DFT results

At the r2SCAN+rVV10 with HSE06 band edges level, Fd-3m MgAl2O4(100) on Fd-3m ZnCr2O4(100) shows a valence offset (film less substrate) of -1.68 eV and a conduction offset (film less substrate) of 1.33 eV.

At the r2SCAN+rVV10 with HSE06 band edges level, a cubic AlP (110)/cubic La₂Hf₂O₇ (110) junction shows a valence offset (film less substrate) of 2.17 eV and a conduction offset (film less substrate) of -1.47 eV.

According to r2SCAN+rVV10 with HSE06 band edges, a tetragonal CuAlS₂ (110)/orthorhombic Ta₃N₅ (001) junction has a valence offset (film less substrate) of 0.847 eV and a conduction offset (film less substrate) of 1.75 eV.

According to r2SCAN+rVV10 with HSE06 band edges, R-3m CuCrO2(1-102) on P63/mmc AgAlO2(10-10) has a valence offset (film less substrate) of 1.22 eV and a conduction offset (film less substrate) of 1.61 eV.

According to r2SCAN+rVV10 with HSE06 band edges, a cubic InSb (100)/rhombohedral NaTlO₂ (101̄4) junction has a valence offset (film less substrate) of 2.08 eV and a conduction offset (film less substrate) of 0.34 eV.

At the r2SCAN+rVV10 with HSE06 band edges level, Pmc21 AlInN2(100) [wurtzite (11-20)] on F-43m ZnSe(110) shows a valence offset (film less substrate) of -0.428 eV and a conduction offset (film less substrate) of -0.254 eV.

According to r2SCAN+rVV10 with HSE06 band edges, an α-SrTa₂O₆ (001)/tetragonal ZnGeAs₂ (110) junction has a valence offset (film less substrate) of -3.78 eV and a conduction offset (film less substrate) of 0.00491 eV.

At the r2SCAN+rVV10 with HSE06 band edges level, a tetragonal BaZrN₂ (001)/tetragonal Pb₂ZrTiO₆ (110) [perovskite (100)] junction shows a valence offset (film less substrate) of 0.72 eV.

According to r2SCAN+rVV10 with HSE06 band edges, a rhombohedral La₄Ti₃O₁₂ (101̄4)/cubic BaTe (100) junction has a valence offset (film less substrate) of -2.38 eV and a conduction offset (film less substrate) of 0.0681 eV.

According to r2SCAN+rVV10 with HSE06 band edges, Fm-3m KF(100) on Fm-3m MgSe(100), fit 2 has a valence offset (film less substrate) of -5.19 eV and a conduction offset (film less substrate) of 0.676 eV.

At the r2SCAN+rVV10 with HSE06 band edges level, an orthorhombic SrSnO₃ (010)/tetragonal Si₃Ge (110) [diamond structure (100)] junction shows a valence offset (film less substrate) of -2.81 eV and a conduction offset (film less substrate) of -0.06 eV.

As measured, the interface of SiO2 with Ta2O5 has a conduction band offset of 3.1 eV (in size, film). According to r2SCAN+rVV10 with HSE06 band edges, a monoclinic Ta₂O₅ (100)/trigonal SiO₂ (101̄0) junction has a valence offset (film less substrate) of 1.29 eV and a conduction offset (film less substrate) of -1.89 eV.

According to r2SCAN+rVV10 with HSE06 band edges, P6/mmm Li3N(10-10) on P-3m1 CaZn2P2(0001) has a valence offset (film less substrate) of 0.0836 eV and a conduction offset (film less substrate) of 0.594 eV.

According to r2SCAN+rVV10 with HSE06 band edges, a hexagonal BaNiO₃ (101̄0)/palmierite-type Sr₃V₂O₈ (0001) junction has a valence offset (film less substrate) of -0.12 eV and a conduction offset (film less substrate) of -2.16 eV.

At the r2SCAN+rVV10 with HSE06 band edges level, a tetragonal Ga₂AsP (100) [zincblende (110)]/cubic Si (110) junction (remark: not checked against measurements) shows a valence offset (film less substrate) of -0.03 eV and a conduction offset (film less substrate) of 0.62 eV.

At the r2SCAN+rVV10 with HSE06 band edges level, a cubic GaAs (110)/cubic GaP (110) junction shows a valence offset (film less substrate) of 0.60 eV and a conduction offset (film less substrate) of -0.30 eV.